Computed values

RuB in P-6m2, neutral B vacancy, B-rich
functional: r2SCAN
formation energy without structural relaxation: 1.91 eV
total magnetic moment change ΔM: 0.0 μB